First-principles data

| formula | space group | theory | remark | result | observed |
|---|---|---|---|---|---|
| LiMnCr2F8 | Cmm2, No. 35 | r²SCAN+U | - | energy above hull 24 meV/atom; density 3.73 g/cm³ | - |
| WMoTe2Se2 | P-6m2, No. 187 | r²SCAN+rVV10 | - | energy above hull 35 meV/atom; cohesive energy 4.56 eV/atom; density 8.33 g/cm³; formation energy with spin-orbit coupling -0.409 eV/atom | - |
| Tl2MnTi2S6 | C2/m, No. 12 | r2SCAN | - | energy above hull 12 meV/atom; cohesive energy 4.29 eV/atom; density 5.00 g/cm³; formation energy with spin-orbit coupling -1.128 eV/atom | - |
| KB3SeO7 | P2_1/c, No. 14 | r2SCAN | - | energy above hull 0.0 meV/atom; cohesive energy 5.62 eV/atom; density 2.47 g/cm³ | - |
| Cs2TaI6 | Fm-3m, No. 225 | r²SCAN+rVV10 | - | energy above hull 0.0 meV/atom; cohesive energy 3.20 eV/atom; density 5.31 g/cm³; formation energy with spin-orbit coupling -1.120 eV/atom | - |
| Ge2TeS2 | Cc, No. 9 | r²SCAN+rVV10 | - | energy above hull 159 meV/atom; cohesive energy 3.46 eV/atom; density 3.44 g/cm³; formation energy with spin-orbit coupling -0.107 eV/atom | - |
| Rb3NpCl7 | Cm | r²SCAN+rVV10 | - | energy above hull 61 meV/atom; cohesive energy 3.77 eV/atom; density 3.39 g/cm³; formation energy with spin-orbit coupling -2.263 eV/atom | - |
| LuCuO2 | R-3m, No. 166 | r2SCAN | - | energy above hull 31 meV/atom; cohesive energy 6.05 eV/atom; density 7.76 g/cm³ | - |
| RbPb2CeBr8 | P2/m, No. 10 | r²SCAN+U | - | energy above hull 50 meV/atom; density 4.51 g/cm³ | - |
| Y2MgS4 | Cmc2_1, No. 36 | r2SCAN | - | energy above hull 20 meV/atom; cohesive energy 5.29 eV/atom; density 3.62 g/cm³ | density = 3.63 g/cm³ (MnY2S4 type, X-ray) |
| InSbTe3 | R3m, No. 160 | r²SCAN+rVV10 | - | energy above hull 15 meV/atom; cohesive energy 2.85 eV/atom; density 6.40 g/cm³; formation energy with spin-orbit coupling -0.254 eV/atom | - |
| NaSr2Cd2Sb3 | Pnma | r²SCAN+rVV10 | - | energy above hull 0.0 meV/atom; cohesive energy 2.82 eV/atom; density 5.38 g/cm³; formation energy with spin-orbit coupling -0.813 eV/atom | - |
| Na3GaCr2Se6 | C2/m, No. 12 | r2SCAN | - | energy above hull 43 meV/atom; cohesive energy 3.38 eV/atom; density 4.72 g/cm³ | - |
| KTcH2Br8 | P-1, No. 2 | r²SCAN+rVV10 | - | energy above hull 68 meV/atom; cohesive energy 2.62 eV/atom; density 3.62 g/cm³ | - |
| B2 SrTe | - | r²SCAN+rVV10 | - | energy above hull 250 meV/atom; cohesive energy 4.01 eV/atom; density 5.37 g/cm³; formation energy with spin-orbit coupling -1.782 eV/atom | SrTe (Fm-3m): cohesive energy = 660 kJ/mol, or 3.42 eV per atom (heats of formation); SrTe (rock-salt, Fm-3m): density = 4.83 g/cm³ |
| MgInAlO4 | P4_122, No. 91 | r2SCAN | - | energy above hull 51 meV/atom; cohesive energy 5.39 eV/atom; density 4.95 g/cm³ | - |
| AuHI | Fmmm, No. 69 | r²SCAN+rVV10 | - | energy above hull 24 meV/atom; cohesive energy 2.53 eV/atom; density 7.77 g/cm³; formation energy with spin-orbit coupling 0.008 eV/atom | - |
| Sr2AgCuS2F2 | P-4m2, No. 115 | r2SCAN | - | energy above hull 34 meV/atom; cohesive energy 4.51 eV/atom; density 5.21 g/cm³ | - |
| RbBiCu2Cl6 | R-3, No. 148 | r²SCAN+rVV10 | - | energy above hull 72 meV/atom; cohesive energy 3.12 eV/atom; density 3.53 g/cm³; formation energy with spin-orbit coupling -1.130 eV/atom | - |
| CaTh(PO4)2 | P-1, No. 2 | r2SCAN | - | energy above hull 0.0 meV/atom; cohesive energy 6.34 eV/atom; density 5.34 g/cm³; formation energy with spin-orbit coupling -3.218 eV/atom | CaTh(PO4)2 (brabantite (monazite type), P21/c): density = 5.2 g/cm³ (natural mineral with minor rare earths, U and Si) |
| RbB3O5 | P212121 | r2SCAN | - | energy above hull 1 meV/atom; cohesive energy 6.30 eV/atom; density 2.86 g/cm³ | - |
| K4U3NbO12 | Im-3m, No. 229 | r²SCAN+U | - | energy above hull 22 meV/atom; density 6.33 g/cm³ | - |
| PbGdAuTe3 | Cmcm | r²SCAN+rVV10 | - | energy above hull 34 meV/atom; cohesive energy 3.95 eV/atom; density 8.82 g/cm³; formation energy with spin-orbit coupling -0.791 eV/atom | - |
| PrSbO4 | P21/c | r2SCAN | 4f levels left out | energy above hull 8 meV/atom; density 6.27 g/cm³; formation energy with spin-orbit coupling -2.511 eV/atom | - |
| Rb4Tl3AgCl8 | R-3m, No. 166 | r²SCAN+rVV10 | - | energy above hull 54 meV/atom; cohesive energy 3.13 eV/atom; density 4.39 g/cm³; formation energy with spin-orbit coupling -1.597 eV/atom | - |
| Tl2InGaI4 | P2/m | r²SCAN+rVV10 | - | energy above hull 76 meV/atom; cohesive energy 2.55 eV/atom; density 5.74 g/cm³; formation energy with spin-orbit coupling -0.479 eV/atom | - |
| Pu2NI3 | C2/m, No. 12 | r²SCAN+rVV10 | - | energy above hull 0.0 meV/atom; cohesive energy 4.27 eV/atom; density 7.78 g/cm³; formation energy with spin-orbit coupling -1.479 eV/atom | - |
| BaMgSn | P63/mmc | r2SCAN | - | energy above hull 91 meV/atom; cohesive energy 2.94 eV/atom; density 4.38 g/cm³; formation energy with spin-orbit coupling -0.610 eV/atom | - |
| RbLuHgTe3 | Cmcm, No. 63 | r²SCAN+rVV10 | - | energy above hull 3 meV/atom; cohesive energy 3.37 eV/atom; density 6.85 g/cm³; formation energy with spin-orbit coupling -1.097 eV/atom | - |
| K2Na3OsO6 | C2/m | r2SCAN | - | energy above hull 47 meV/atom; cohesive energy 4.05 eV/atom; density 4.20 g/cm³; formation energy with spin-orbit coupling -1.546 eV/atom | - |
| CdAlI4 | P-1 | r²SCAN+rVV10 | - | energy above hull 11 meV/atom; cohesive energy 2.49 eV/atom; density 4.61 g/cm³; formation energy with spin-orbit coupling -0.661 eV/atom | - |
| ZrTiS4 | P-3m1, No. 164 | r²SCAN+rVV10 | - | energy above hull 32 meV/atom; cohesive energy 5.49 eV/atom; density 3.51 g/cm³ | - |